Simulation summary

* Ba2TiSnO6 (space group P4/mmm): DFT (PBE) theoretical density 6.48 g/cm3, formation energy with respect to competing phases 11 meV/atom, E_coh 5.72 eV/atom
* Co7O8 (space group Fm-3m): r²SCAN+U theoretical density 6.07 g/cm3, formation energy with respect to competing phases 83 meV/atom
* RhAgCu2 (space group P3m1): DFT (PBEsol) theoretical density 10.49 g/cm3, average nearest-neighbor distance 2.566 Å, unit-cell parameter a 2.668 Å, unit-cell edge length c 8.677 Å, mean Rh-site bond distance (CN = 12) 2.694 Å
* Zr2MnCo2Ga (space group R-3m): r2SCAN meta-GGA theoretical density 7.72 g/cm3, formation energy with respect to competing phases 111 meV/atom, E_coh 4.80 eV/atom, D(EF) 0.75 per eV per atom
* Mn4Co2GaSi (space group C2): r2SCAN meta-GGA theoretical density 7.07 g/cm3, E_coh 3.92 eV/atom, D(EF) 0.41 per eV per atom
* TiCoAuIn (space group P4/nmm): r2SCAN meta-GGA theoretical density 10.82 g/cm3, formation energy with respect to competing phases 59 meV/atom, E_coh 4.12 eV/atom, D(EF) 0.35 per eV per atom
* Mg4Ni3O8 (space group I4/mmm): r2SCAN meta-GGA theoretical density 4.67 g/cm3, formation energy with respect to competing phases -14 meV/atom, E_coh 5.04 eV/atom
* CsNbTeO6 (space group Imma): r2SCAN meta-GGA theoretical density 5.41 g/cm3, formation energy with respect to competing phases -82 meV/atom, E_coh 5.02 eV/atom